Simulation summary

formula  symmetry  functional  result
ordered Al2Te0.5Se2.5  C2, monoclinic  DFT (PBEsol)  lowest optical-branch frequency at the BZ center (negative for an imaginary mode) 92.06 cm^-1; optical absorption threshold at 10 per micron 2.309 eV; reflectance R at λ = 589 nm 36.67 %; refractive index n (λ = 589 nm) 4.054; k at 589 nm 0.253; refractive index n (λ = 193 nm) 1.816
BaHfSi3O9  P-6c2, hexagonal  r2SCAN + SOC  SOC-induced valence-band spin splitting 4 meV; magnitude of the conduction-band spin splitting 0.00 meV